Computed values

CHGNet 0.3.0 (machine-learned potential) predicts that alpha-AgAlO2 has a volume of the conventional unit cell (hexagonal axes, Z = 3) of 136.9 Å³.
PBE gives orthorhombic FeAsO4 [Cmcm] a cell volume V (24 atoms) of 294.9 Å³.
PBE gives natalyite (NaVSi2O6) a unit-cell volume (Z = 4) of 440.8 Å³.
PET-OMAD-S (machine-learned potential) predicts that trigonal TlSnSbBr6 [P312] has a unit cell volume of 330.4 Å³ and a number of atoms in the cell of 9.
MACE-MPA-0 (machine-learned potential) gives orthorhombic WTaC2 [Pmm2] a unit-cell volume (4 atoms) of 43.30 Å³ and a volume per atom of 10.82 Å³.
r2SCAN gives cubic KCs2P [Fm-3m] a volume of the unit cell of 619.1 Å³ and a number of atoms in the cell of 16.
SevenNet-l3i5 (machine-learned potential) gives tetragonal Pt2Ni4Al3Ge3 [I4/mmm] (remark: doubtful: it relaxed to a cell whose proportions differ from the given one's by over 8%) a conventional cell volume of 318.9 Å³ and a number of atoms in the cell of 24.
AM05 predicts that Li7TaO6 [R3] has a volume of the unit cell (hexagonal axes) of 390.7 Å³, a number of atoms in the cell of 42 and a volume per atom of 9.302 Å³.